Simulation summary

crystal  space group  system  functional  mean electron effective mass [m_e]
Hf2Sn3S6Se4  #156  under 1 GPa pressure  r²SCAN+D3(BJ)  0.53
Li2HgSnS2Se2  #42  -  revTPSS  0.18
C17H15N3O4S  #2  -  r²SCAN+rVV10  9.30
C14H12Cl6Si2  #2  +0.5% (001) biaxial strain  rVV10  2.15
RbGeH2  #5  -  r²SCAN+rVV10  0.43
KIrSe2  R-3m  on the lattice of KIrS2  LDA  0.28
thallium indium chloride Tl4InCl5  #79  -  r²SCAN+rVV10  0.48
yttrium scandium indium nitride YScInN3  #44  uniaxial [001] strain of -1.5%  PBEsol  0.38
C12H17PS3  P21  -  r²SCAN+rVV10  4.00
CdAl4SbAs3Se  #6  +2.25% (100) biaxial strain  HSE06  0.12
thallium chromium bromide TlCrBr4  #15  -  r²SCAN+U+rVV10  1.80
MnIn2Se2S2  #5  -  r²SCAN+rVV10  0.27